First-principles data

CaZnOSe (P6₃mc, no. 186) was studied in DFT (r2SCAN), where its root-mean-square displacement of Ca along one axis at 0 K equals 0.052 Å, its root-mean-square displacement of Zn along one axis at 0 K equals 0.047 Å, its root-mean-square displacement of O along one axis at 0 K equals 0.059 Å and its root-mean-square displacement of Se along one axis at 0 K equals 0.042 Å.

Within r2SCAN+U, BaFe2(SeO3)4 (P2/c) is found to have a root-mean-square displacement of Ba along one axis at 0 K of 0.042 Å, a root-mean-square displacement of Fe along one axis at 0 K of 0.042 Å, a root-mean-square displacement of Se along one axis at 0 K of 0.040 Å and a root-mean-square displacement of O along one axis at 0 K of 0.063 Å.

Within DFT (r2SCAN), Rb₃Sn₂(SO₄)₂Cl₃ (C2/m, no. 12) is found to have a root-mean-square displacement of Rb along one axis at 0 K of 0.056 Å, a root-mean-square displacement of Sn along one axis at 0 K of 0.048 Å, a root-mean-square displacement of S along one axis at 0 K of 0.048 Å, a root-mean-square displacement of Cl along one axis at 0 K of 0.073 Å and a root-mean-square displacement of O along one axis at 0 K of 0.070 Å.

Within r2SCAN+rVV10, Ba₂GaSbS₅ (Pnma, no. 62) is found to have a root-mean-square displacement of Ba along one axis at 0 K of 0.041 Å, a root-mean-square displacement of Ga along one axis at 0 K of 0.044 Å, a root-mean-square displacement of Sb along one axis at 0 K of 0.041 Å and a root-mean-square displacement of S along one axis at 0 K of 0.056 Å.

K₂Zr(BO₃)₂ (R-3m, no. 166) was studied in DFT (r2SCAN), where its root-mean-square displacement of K along one axis at 0 K equals 0.057 Å, its root-mean-square displacement of Zr along one axis at 0 K equals 0.034 Å, its root-mean-square displacement of B along one axis at 0 K equals 0.053 Å and its root-mean-square displacement of O along one axis at 0 K equals 0.061 Å.

Sr3BiRhO6 (R-3c) was studied in DFT (r2SCAN), where its root-mean-square displacement of Sr along one axis at 0 K equals 0.039 Å, its root-mean-square displacement of Bi along one axis at 0 K equals 0.030 Å, its root-mean-square displacement of Rh along one axis at 0 K equals 0.030 Å and its root-mean-square displacement of O along one axis at 0 K equals 0.059 Å.

Within DFT (r2SCAN), AlAsTe (Pca21) is found to have a root-mean-square displacement of Al along one axis at 0 K of 0.056 Å, a root-mean-square displacement of As along one axis at 0 K of 0.041 Å and a root-mean-square displacement of Te along one axis at 0 K of 0.036 Å.

Within DFT (r2SCAN), KZn4AsP2 (R-3m) is found to have a root-mean-square displacement of K along one axis at 0 K of 0.062 Å, a root-mean-square displacement of Zn along one axis at 0 K of 0.053 Å, a root-mean-square displacement of As along one axis at 0 K of 0.048 Å and a root-mean-square displacement of P along one axis at 0 K of 0.052 Å.

Within DFT (r2SCAN), Mg6TiO8 (Fm-3m) is found to have a root-mean-square displacement of Mg along one axis at 0 K of 0.049 Å, a root-mean-square displacement of Ti along one axis at 0 K of 0.037 Å and a root-mean-square displacement of O along one axis at 0 K of 0.051 Å.